With DFT-PBE, we obtain for Co2NiB3 (P21/m) a density of 7.36 g/cm³, an energy above competing phases of -6 meV/atom, a cohesive energy of 5.95 eV/atom and a states at Fermi level of 0.28 per eV per atom.